With derived from HSE06, and from the study of self-trapping (r²SCAN+rVV10, with the carrier's self-interaction removed), with any spin-orbit correction, we obtain for orthorhombic SiBr3F in Pnma, no. 62 a calculated self-trapped electron level above the VBM (any SOC correction included in the gap) of 3.04 eV.